ordered In₀.₅Ga₀.₅N in No. 26; DD-RSH-CAM with spin-orbit coupling; theoretical smallest vertical gap relative to the band gap Eg, both from DD-RSH-CAM: 0.00 eV
Ca2CdSb2 in Pnma; DD-RSH-CAM with spin-orbit coupling; theoretical smallest vertical gap relative to the band gap Eg, both from DD-RSH-CAM: 0.00 eV